Calculated properties

1. monoclinic K₂La₂PaS₆ in C2/m: r²SCAN+rVV10 electrons per atom (filled shells, K 3p) 6.0, band centre from the valence band top (filled shells, K 3p) -14.73 eV, electrons per atom (filled shells, La 5d) 1.7, electrons per atom (filled shells, La 4f) 0.2, band centre from the valence band top (filled shells, La 4f) -2.83 eV, electrons per atom (filled shells, Pa 6d) 2.3
2. tetragonal BaCo₄Ge₆ in I4̄2m: r2SCAN electrons per atom (filled shells, Ba 5p) 5.9, band centre from the Fermi level (filled shells, Ba 5p) -12.87 eV, electrons per atom (filled shells, Co 3d) 8.0, band centre from the Fermi level (filled shells, Co 3d) -1.95 eV, electrons per atom (filled shells, Ge 4s) 1.5, band centre from the Fermi level (filled shells, Ge 4s) -8.79 eV
3. orthorhombic GaPoBr in Pnnm: r²SCAN+rVV10 electrons per atom (filled shells, Ga 4s) 1.2, band centre from the valence band top (filled shells, Ga 4s) -6.28 eV, electrons per atom (filled shells, Ga 4p) 1.8, electrons per atom (filled shells, Po 6p) 3.9, band centre from the valence band top (filled shells, Po 6p) -2.19 eV, electrons per atom (filled shells, Br 4p) 5.4
4. Ge3Si in P-4m2: r2SCAN electrons per atom (filled shells, Ge 4s) 1.3, band centre from the valence band top (filled shells, Ge 4s) -9.37 eV, electrons per atom (filled shells, Ge 4p) 2.7, band centre from the valence band top (filled shells, Ge 4p) -3.76 eV, electrons per atom (filled shells, Si 3p) 2.7, band centre from the valence band top (filled shells, Si 3p) -3.95 eV
5. orthorhombic ScHfPd₄Si₂ in Amm2: r2SCAN electrons per atom (filled shells, Si 3p) 3.0, band centre from the Fermi level (filled shells, Si 3p) -4.08 eV
6. monoclinic Cr₂TiS₄ in C2/m: r2SCAN electrons per atom (filled shells, Cr 3d) 4.7, band centre from the Fermi level (filled shells, Cr 3d) -3.10 eV, electrons per atom (filled shells, Ti 3d) 2.8, band centre from the Fermi level (filled shells, Ti 3d) -2.52 eV, electrons per atom (filled shells, S 3p) 4.7, band centre from the Fermi level (filled shells, S 3p) -4.37 eV
7. La6YMg5 in Cmmm: r2SCAN electrons per atom (filled shells, La 5d) 2.7, band centre from the Fermi level (filled shells, La 5d) -1.07 eV, electrons per atom (filled shells, La 4f) 0.1, band centre from the Fermi level (filled shells, La 4f) -0.62 eV, electrons per atom (filled shells, Y 4d) 1.9, band centre from the Fermi level (filled shells, Y 4d) -1.02 eV
8. monoclinic C₁₀H₁₀Cl₂O₃ in P2₁: r²SCAN+rVV10 electrons per atom (filled shells, Cl 3p) 5.1, band centre from the valence band top (filled shells, Cl 3p) -2.84 eV
9. monoclinic RhTeCl in C2/m: r²SCAN+rVV10 electrons per atom (filled shells, Cl 3p) 5.4, band centre from the valence band top (filled shells, Cl 3p) -4.14 eV
10. orthorhombic ZrPdP in Pnma: r2SCAN electrons per atom (filled shells, Zr 4d) 3.2, band centre from the Fermi level (filled shells, Zr 4d) -3.04 eV, electrons per atom (filled shells, Pd 4d) 9.1, band centre from the Fermi level (filled shells, Pd 4d) -4.31 eV, electrons per atom (filled shells, P 3p) 3.8, band centre from the Fermi level (filled shells, P 3p) -4.94 eV
11. rhombohedral Y₃Co₇Cu₂ in R3̄m: r2SCAN electrons per atom (filled shells, Y 4d) 2.4, band centre from the Fermi level (filled shells, Y 4d) -2.43 eV, electrons per atom (filled shells, Co 3d) 7.8, band centre from the Fermi level (filled shells, Co 3d) -2.28 eV, electrons per atom (filled shells, Cu 3d) 9.7, band centre from the Fermi level (filled shells, Cu 3d) -3.36 eV
12. triclinic Na₂MoF₈ in P1: r2SCAN electrons per atom (filled shells, Mo 4d) 2.9, band centre from the valence band top (filled shells, Mo 4d) -4.61 eV, electrons per atom (filled shells, F 2p) 5.5, band centre from the valence band top (filled shells, F 2p) -2.07 eV